DFT results

Pb8Sn2S8TeSe (Amm2) by PET-MAD-S 1.6 (machine-learned potential) -> unit cell volume 1120 Å³, number of formula units Z 2
Li4FeGeO6 (C2) by r2SCAN+U -> volume of the conventional unit cell 203.8 Å³, number of atoms in the cell 24
InGaTe2 (R-3m) by PET-MAD-S 1.6 (machine-learned potential) -> volume of the unit cell (hexagonal axes, 12 atoms) 332.8 Å³
YNaSSe (Cmmm) by r2SCAN meta-GGA -> unit cell volume 383.4 Å³, number of formula units Z 4
BaGa4 (I4/mmm) by r2SCAN meta-GGA -> volume of the conventional unit cell 223.5 Å³, number of atoms in the cell 10
Pb2TiTaO6 (P4/mmm) by MACE-MPA-0 (machine-learned potential) -> unit-cell volume (Z = 1) 132.7 Å³
Hf4Ru5In (P4/mmm) by MACE-MPA-0 (machine-learned potential) -> unit cell volume (Z = 1) 170.0 Å³, volume per atom 17.00 Å³
NaAsCO (R-3) by r2SCAN meta-GGA (remark: doubtful: two programs disagree under PBEsol) -> unit cell volume (hexagonal axes) 1316 Å³, number of atoms in the cell 72
MoC (P63mc) by DFT (PBE) -> unit cell volume 96.56 Å³, number of formula units Z 4, volume per atom 12.07 Å³
Ti2SO (Imm2) by DFT (PBEsol) -> conventional cell volume (8 atoms) 97.07 Å³, volume per atom 12.13 Å³
Na2CaTi3W3FeCo5As9 (Cm) by r2SCAN meta-GGA -> conventional cell volume 828.5 Å³, number of atoms in the cell 48, volume per atom 17.26 Å³
magnesium indium telluride (P-42m) by HSE06 hybrid DFT -> cell volume 251.8 Å³, number of atoms in the cell 7, volume per atom 35.97 Å³
In(TeO3)Cl (P21/c) by HSE06+D3 -> volume of the conventional unit cell 385.2 Å³, number of formula units Z 4
Li2ZrTeO6 (R3) by r2SCAN meta-GGA -> unit cell volume (hexagonal axes) 321.3 Å³, number of atoms in the cell 30, volume per atom 10.71 Å³
FeTe2O5Br (P21/c) by BLYP (remark: it relaxed far from the starting structure) -> unit-cell volume (Z = 8) 2238 Å³
NaPtAsS2 (Cmc21) by rev-vdW-DF2 -> cell volume V (20 atoms) 415.4 Å³, volume per atom 20.77 Å³
Mn2Co3NiSi2 (P-4m2) by r2SCAN meta-GGA -> volume of the unit cell (8 atoms) 89.12 Å³, volume per atom 11.14 Å³
V3Pb (Cmcm) by r2SCAN+rVV10 -> volume of the conventional unit cell 252.1 Å³, number of atoms in the cell 16, volume per atom 15.76 Å³
nickel(III) fluoride (P312) by r2SCAN meta-GGA -> volume of the conventional unit cell 81.12 Å³, number of atoms in the cell 8, volume per atom 10.14 Å³
Si2CGe (Fmm2) by DFT-LDA -> conventional cell volume (16 atoms) 252.5 Å³
NbAu3 (Fm-3m) by MACE-MPA-0 (machine-learned potential) -> unit cell volume 287.4 Å³, number of atoms in the cell 16, volume per atom 17.97 Å³
Sc2V4Zn3N3 (C2/c) by r2SCAN meta-GGA -> unit cell volume 598.6 Å³, number of formula units Z 4, volume per atom 12.47 Å³
Mn6O (P-31m) by r2SCAN meta-GGA -> unit cell volume 69.43 Å³, number of atoms in the cell 7
Mg3PbH2 (Cmcm) by HISS -> conventional cell volume (24 atoms) 384.0 Å³
Ba3S (Cmme) by r2SCAN meta-GGA -> cell volume 725.7 Å³, number of formula units Z 4
BaSc2S3 (P-3m1) by DFT (PBEsol) -> unit cell volume 123.8 Å³, number of formula units Z 1
β-diarsenic tritelluride by r2SCAN meta-GGA -> cell volume V (hexagonal axes) 443.2 Å³, number of atoms in the cell 15
Ge2SiI6 (R-3) by r2SCAN+rVV10 -> unit cell volume (hexagonal axes) 946.3 Å³, number of formula units Z 3
SbGa3P4 (P3m1) by PET-MAD-S 1.6 (machine-learned potential) -> unit cell volume (Z = 1) 180.6 Å³
In3Ga4NAs6 (Cm) by DFT (PBEsol) -> conventional cell volume 640.5 Å³, number of formula units Z 2
Ga2BN2Sb (Cm) by DFT (PBEsol) -> unit-cell volume (12 atoms) 180.6 Å³
vanadium trifluoride (R-3c) by r2SCAN+U+rVV10 -> volume of the unit cell (hexagonal axes) 285.8 Å³, number of atoms in the cell 24, volume per atom 11.91 Å³